Computed values

## rhombohedral LiIn (R-3m)
PET-MAD-S 1.6 (machine-learned potential) results
unit cell volume (hexagonal axes): 125.9 Å³
number of formula units Z: 3

## tetragonal Cu2ZnI4 (P-42m)
GFN1-xTB (tight binding) results
unit cell volume: 229.6 Å³
number of atoms in the cell: 7